DFT results

When Cs4Br3Cl (Im-3m) is calculated with PET-OMat-S (machine-learned potential), the unit-cell volume is 659.2 Å³, the number of formula units Z is 2 and the volume per atom is 41.20 Å³. When Ta7NbN8 (P-6m2) is calculated with DFT-PBEsol, the cell volume V is 167.0 Å³ and the number of formula units Z is 1. When ZnTe (F-43m) is calculated with rVV10, the volume of the conventional unit cell is 239.0 Å³ and the number of atoms in the cell is 8. When V3Ni10Ga (C2/m) is calculated with DFT (r2SCAN), the cell volume V is 618.2 Å³ and the number of atoms in the cell is 56. We ran DFT (r2SCAN) on Sc2NiC2 (P4/mbm) and found that its unit cell volume (10 atoms) is 112.9 Å³ and its volume per atom is 11.29 Å³. We ran DFT (r2SCAN) on Cu2SnO5 (C2/c) and found that its volume of the unit cell (32 atoms) is 330.9 Å³ and its volume per atom is 10.34 Å³. When YAgS2 (P-42_1m) is calculated with DFT-PBEsol, the volume of the unit cell (8 atoms) is 168.0 Å³. When Ag2Zn3 (P-3m1) is calculated with r2SCAN+SOC, the unit cell volume is 86.14 Å³ and the number of atoms in the cell is 5. When WPN (P3m1) is calculated with DFT (r2SCAN), the volume of the unit cell is 36.92 Å³ and the number of formula units Z is 1. When MgV3O7 (Cm) is calculated with r2SCAN+U, the volume of the conventional unit cell (Z = 2) is 263.6 Å³. When CsCl-type RhAl is calculated with optPBE-vdW, the unit cell volume (Z = 1) is 27.19 Å³. We ran r2SCAN+rVV10 on KNd(SO4)2 (P-1) and found that its conventional cell volume is 309.1 Å³, its number of atoms in the cell is 24 and its volume per atom is 12.88 Å³. When Ag4IClBr2 (I-4) is calculated with hybrid DFT (HSE06), the cell volume V is 503.1 Å³, the number of formula units Z is 2 and the volume per atom is 31.44 Å³. We ran rev-vdW-DF2 on Bi3(TeO6)(BO3) (P6_3) and found that its conventional cell volume (Z = 2) is 395.1 Å³. We ran DFT-PBEsol on cubic perovskite RbMgF3 and found that its unit cell volume is 66.67 Å³ and its number of atoms in the cell is 5. When ZrMo6O20 (C2/m) is calculated with rev-vdW-DF2, the cell volume V (Z = 4) is 1564 Å³. When Ni2PdO4 (Cmmm) is calculated with DFT-PBEsol (remark: not the ground state), the conventional cell volume is 145.0 Å³ and the number of atoms in the cell is 14. We ran MACE-MPA-0 (machine-learned potential) on BaSr2Co3O6 (C2) and found that its unit-cell volume is 386.9 Å³, its number of atoms in the cell is 24 and its volume per atom is 16.12 Å³. We ran r2SCAN+rVV10 on EuIn2As2 (P63/mmc) and found that its conventional cell volume (10 atoms) is 273.4 Å³. We ran DFT (r2SCAN) on Ti3BN (Pnma) and found that its conventional cell volume (Z = 4) is 233.0 Å³. We ran HSE06+D3 on CSe2 (P4_2/mnm) and found that its unit cell volume is 213.7 Å³, its number of formula units Z is 2 and its volume per atom is 35.62 Å³. We ran DFT-PBE on zinc-blende Si0.5Ge0.5 and found that its volume of the unit cell is 177.1 Å³, its number of atoms in the cell is 8 and its volume per atom is 22.13 Å³. When Sr2CN2O (R-3m) is calculated with hybrid DFT (HSE06), the unit cell volume (hexagonal axes) is 305.2 Å³ and the number of formula units Z is 3. We ran r2SCAN+rVV10 on PtBr2 (P2_1/c) and found that its cell volume V (6 atoms) is 152.9 Å³. When Mo2CrTiN4 (P-3m1) is calculated with BLYP, the unit cell volume (Z = 1) is 79.86 Å³. We ran r2SCAN+D4 on AgBiTe3 (R-3m) and found that its unit-cell volume (hexagonal axes) is 885.9 Å³ and its number of formula units Z is 6. When Ga2SbPAs2 (P3m1) is calculated with DFT (r2SCAN), the unit cell volume is 301.8 Å³ and the number of formula units Z is 2. We ran r2SCAN+rVV10 on C5H9NO4 (Ibam) and found that its unit cell volume is 1332 Å³ and its number of atoms in the cell is 152. When CdHfF6 (R-3) is calculated with OFR2, the unit cell volume (hexagonal axes) is 439.6 Å³ and the number of atoms in the cell is 24. When Sr2HfSnO6 (P4/mcc) is calculated with DFT-PBEsol, the conventional cell volume (Z = 2) is 267.0 Å³. When Pt2Zn4AlSi (P-6m2) is calculated with SevenNet-l3i5 (machine-learned potential), the cell volume (Z = 1) is 125.4 Å³. When Ca3VN3 (Cmcm) is calculated with PET-OMat-S (machine-learned potential), the unit cell volume (Z = 4) is 450.4 Å³.